Simulation summary

According to r2SCAN with spin–orbit coupling, intermetallic VNiIrGa (I-4m2, no. 119) has a magnetic hardness parameter √(K/(μ₀M_s²)) of 4.21, a theoretical limit of the magnetic energy product (BH)_max of 10 kJ/m³ and a spin magnetization of 0.22 T.
At the r2SCAN with spin–orbit coupling level, CoPt (Cmcm) shows a magnetic hardness parameter √(K/(μ₀M_s²)) of 1.67, a theoretical limit of the magnetic energy product (BH)_max of 235 kJ/m³ and a spin magnetization of 1.09 T. Experiment gives CoPt (L1_0, P4/mmm) a saturation magnetisation of 1.01 T.